Calculated properties

| Crystal | Space group | System | Functional | Defect formation energy [eV] |
|---|---|---|---|---|
| CsSnFBr2 | P-1 | Br_i^{×} center, 30-atom supercell, referenced to the pure elements | HSE06 | 0.83 |
| ordered NiGe0.5Si0.5 | P2_1/m | V_Ge^{×} center, μ_Ge at the Ge-rich limit | r²SCAN | 1.35 |
| Ag3PO4 | P-43n | V_O^{×} center, μ_O at the O-rich limit | HSE06 | 3.24 |
| 2H-GaAs | - | V_Ga^{×} center, μ_Ga at the Ga-rich limit | r²SCAN | 3.42 |